Simulation summary

When Ba<sub>4</sub>SbI<sub>2</sub>Cl<sub>3</sub> [No. 8] is calculated with HSE06 (remark: doubtful: the cell and its end members may not have kept one structure), the alloy formation enthalpy from the C2/m parent compounds Ba<sub>4</sub>SbI<sub>5</sub> and Ba<sub>4</sub>SbCl<sub>5</sub> is 18.49 meV/atom.